Crystal; Space group; Case; Functional; Remark; Result
FeCo2B; Pnma; -; r²SCAN; -; cell volume per atom 9.5 Å³ per atom
Na₂PaCl₆; P4₂/mnm; -; r2SCAN+rVV10; -; "V_zz(Na) 0.098 ×10²¹ V/m²; η_Q(Na) 0.25; size of the Na NMR quadrupolar coupling C_Q 0.246 MHz; maximum sodium nuclear quadrupole resonance (NQR) frequency 0.124 MHz"
PbEu₂SnTe₄; P4/mmm; -; r2SCAN+rVV10; -; "conduction-band effective mass parallel to the ab plane 0.21 m_0; electron effective mass m_e* along the c direction 0.86 m_0"
Mn2Ga9; P21/c; -; r²SCAN; -; formation energy -0.02 eV atom⁻¹
Pr₃Ni₆Ga₂; Im3̄m; -; r²SCAN; -; cell volume per atom 16.8 Å³ per atom
YSc₅N₆; C2/m; C_N, lattice site 4i, frac. coords [0.26, 0, 0.74]; r2SCAN with HSE06 band edges; -; "number of unpaired electrons in the 0 charge state 1; number of unpaired electrons in the -1 charge state 0.00"
green phase Er211; -; -; r2SCAN+U; -; "mean Bader basin volume V_Bader of Ba 22.3 Å3; mean Bader basin volume V_Bader of Er 12.2 Å3; mean Bader basin volume V_Bader of Cu 9.6 Å3; mean Bader basin volume V_Bader of O 12.7 Å3"
ScHfZr₆; P6̄m2; Zrᵢ (q = 0), simulation box of 24 atoms; LDA; -; D(E) averaged from about 0.4 eV below to about 0.4 eV above E_F 1.135 states/eV per atom
TbTc₂; P6₃/mmc; (101̄1) face, Tc-terminated, with TbTc beneath; r²SCAN; -; WF 3.08 eV
ZrFe3Si2; C2/m; (20-1) surface; r²SCAN; -; surface energy γ 2.15 J/m²
CePdZn; Pnma; -; r²SCAN; -; "size of the Zn NMR quadrupolar coupling C_Q 7.23 MHz; maximum zinc nuclear quadrupole resonance (NQR) frequency 2.04 MHz"
YNbC₂; R3̄m; -; r²SCAN; metallic, and in good metals electrons carry most of the heat; "K/μ 1.37; compressional wave velocity 8.04 km/s; shear wave velocity 4.89 km/s; mean acoustic wave velocity 5.40 km/s; Debye temperature 679 K; minimum lattice thermal conductivity 1.8 W m-1 K-1"